DFT results

1. orthorhombic La3Mg4Ge4 (No. 71): r²SCAN L* 73, a* coordinate in CIELAB color space -1, b* -4, CIE 1976 a,b chroma 4
2. rhombohedral YAgO2 (No. 166): r²SCAN ΔH_f -2.48 eV per atom
3. Mg6NPSb2 (Fm-3m): r²SCAN V/N 19.3 Å3/atom
4. orthorhombic Ir2Si (No. 62): r²SCAN rms atomic displacement of iridium per Cartesian direction at 298 K 0.057 Å, rms atomic displacement of silicon per Cartesian direction at 298 K 0.066 Å